Simulation summary

DFT-LDA predicts that trigonal ScSn₂N₃ in #164 (remark: doubtful: it includes the strain energy of another functional's geometry) has a formation energy of -0.67 eV per atom.
r²SCAN gives the Ba_Cs defect in trigonal CsYMnBr₆ in #149 (1 out of 6) a net spin moment of the cell of 29 μB and a largest spin moment on one atom of 4.523 μB.
r2SCAN+U predicts that SrCuCrF6 in P21 has a density of 4.52 g/cm³ and an energy above competing phases of 45 meV/atom.
r2SCAN shifted to the HSE06 gap gives cubic Sr₂ZrSnO₆ in #225 an onset of direct absorption at 10 per μm of 6.68 eV, a direct absorption at 589 nm of 0.00 per μm and an efficiency of an ideal solar cell 0.5 μm thick by direct absorption of 0.0 %.
perturbation theory (r2SCAN) gives monoclinic BiSbTe₃ in #11 (temperature: 600, bands: hse06, carriers: holes, doping: 19) an electronic permittivity, as AMSET was given it of 28.7.
r2SCAN + spin-orbit coupling predicts that holes in the valence band of orthorhombic SiTe (silicon monotelluride) in #36 (remark: The undoped crystal's own electrons and holes change the coefficient by 10 μV/K or more up to 10¹⁸ per cm³ at 600 K and up to 10¹⁹ at 900 K, and the second set's often at heavier doping and lower temperature too. Those values, of which some even have their sign reversed, hang on the gap, and on giving electrons and holes the same relaxation time. r2SCAN usually makes a gap too narrow. HSE06 gives these bands a gap of 0.91 eV) has a Seebeck coefficient at 600 K (doping 1e+18 per cm³) of 528 μV/K, a Seebeck coefficient at 600 K (doping 1e+19 per cm³) of 483 μV/K, a Seebeck coefficient at 600 K (doping 1e+20 per cm³) of 292 μV/K and a Seebeck coefficient at 600 K (doping 1e+21 per cm³) of 119 μV/K.
r2SCAN with HSE06 band edges gives the Cl_O defect in monoclinic Ba₂GeO₄ (barium orthogermanate) in #14 (at (0.3, 0.51, 0.07), Wyckoff 4e, for the growth condition that minimizes the defect's E_f) a formation energy with Fermi level at valence band top (charge 0) of 3.34 eV and a formation energy with Fermi level at valence band top (charge -1) of 7.36 eV.
r2SCAN + spin-orbit coupling predicts that orthorhombic BaCaZnSb₂ in #36 (remark: The undoped crystal's own electrons and holes change the coefficient by 10 μV/K or more up to 10¹⁸ per cm³ at 300 K, up to 10¹⁹ at 600 K and up to 10¹⁹ at 900 K, and the second set's often at heavier doping and lower temperature too. Those values, of which some even have their sign reversed, hang on the gap, and on giving electrons and holes the same relaxation time. r2SCAN usually makes a gap too narrow. HSE06 gives these bands a gap of 0.36 eV) has a undoped conductivity over relaxation time (a, 300 K) of 0.029 ×10¹⁸ per Ω m s, a undoped conductivity over relaxation time (a, 600 K) of 0.66 ×10¹⁸ per Ω m s, a undoped conductivity over relaxation time (a, 900 K) of 2.4 ×10¹⁸ per Ω m s, a undoped conductivity over relaxation time (b, 300 K) of 0.0079 ×10¹⁸ per Ω m s, a undoped conductivity over relaxation time (b, 600 K) of 0.17 ×10¹⁸ per Ω m s and a undoped conductivity over relaxation time (b, 900 K) of 0.62 ×10¹⁸ per Ω m s.
r2SCAN + spin-orbit coupling predicts that orthorhombic ScNbPt₂Sn₂ in #31 (remark: The undoped crystal's own electrons and holes change the coefficient by 10 μV/K or more up to 10¹⁸ per cm³ at 600 K and up to 10¹⁹ at 900 K, and the second set's often at heavier doping and lower temperature too. Those values, of which some even have their sign reversed, hang on the gap, and on giving electrons and holes the same relaxation time. HSE06 gives these bands a gap of 0.88 eV) has a undoped Seebeck coefficient (300 K) of -114 μV/K, a undoped Seebeck coefficient (600 K) of -57 μV/K and a undoped Seebeck coefficient (900 K) of -42 μV/K.
r²SCAN gives orthorhombic Ti₅Nb in #38 a field gradient Vzz (Nb) of 6.59 ×10²¹ V/m², a field gradient's asymmetry (Nb) of 0.25, a quadrupole coupling size (Nb) of 51.0 MHz and a highest NQR line (Nb) of 8.46 MHz.
r²SCAN predicts that monoclinic Sc₄Pd₂Cu₃ in #12 has a wavelength (dip in reflectance) of 480 nm and a reflectance (dip in reflectance) of 37 %.
BEEF-vdW gives Heusler TiPd2Sn in Fm-3m a lowest optical phonon at the zone centre (negative if imaginary) of 93.32 cm⁻¹.
r²SCAN predicts that rhombohedral SrIrCu₂ in #166 has a wavelength (dip in reflectance) of 650 nm and a reflectance (dip in reflectance) of 47 %.
r²SCAN gives AcH2 in Fm-3m a mean Bader charge (Ac) of 1.67 e and a mean Bader charge (H) of -0.84 e.
HSE predicts that the V_Se defect in cubic Mg₃ZnSe₄ in #215 (remark: further charges may be stable) has a transition level above valence band (+2/0) of 1.88 eV and a transition level below conduction band (+2/0) of 1.37 eV.
GW (G0W0@HSE06) predicts that monoclinic SnS₂O₈ in #12 (under 3 GPa pressure) has a computed smallest direct gap of 6.393 eV.
r²SCAN predicts that rhombohedral ZrNF (zirconium nitride fluoride) in #166 has an elastic constant (C11) of 312 GPa, an elastic constant (C12) of 148 GPa, an elastic constant (C13) of 131 GPa, an elastic constant (C33) of 236 GPa, an elastic constant (C44) of 102 GPa and an elastic constant (C14) of 55.6 GPa.
r2SCAN+rVV10 gives triclinic C₂₆H₆F₁₀N₂ in #2 an electrons per atom (filled shells, C 2p) of 2.5, a band centre from the valence band top (filled shells, C 2p) of -5.15 eV, an electrons per atom (filled shells, H 1s) of 0.7, a band centre from the valence band top (filled shells, H 1s) of -5.74 eV, an electrons per atom (filled shells, N 2p) of 3.6 and a band centre from the valence band top (filled shells, N 2p) of -3.12 eV.
r²SCAN gives rhombohedral SrLaAsS in #160 a formation energy of -2.10 eV per atom.
HSE12 predicts that Si3Ge5O16 in P1 (at 1.5 GPa) has a computed band gap of 6.57 eV.
r2SCAN+rVV10 gives amorphous Ge38In10Se52 (remark: a learned potential made the glass; its conductivities tend to be high) a Cahill-Pohl minimum thermal conductivity at 300 K of 0.37 W/(m K), a Cahill-Pohl minimum thermal conductivity at high temperature of 0.38 W/(m K), a longitudinal speed of sound of 2.89 km/s and a transverse speed of sound of 1.60 km/s.
DFT-LDA gives AgBS2 in C2/c (-3% biaxial strain in the (001) plane) an energy relative to the unstrained cell of 11.58 meV/atom and a mean in-plane stress, positive in tension of -3.428 GPa.
r2SCAN+rVV10 predicts that cubic Ag(111)/monoclinic BaO₂H₂(001) (remark: this method failed a lab check: work of separation) has a work of separation of 0.542 J/m².
GGA-PBEsol predicts that cubic LaYAgZn in #216 has a formation energy of -0.27 eV per atom.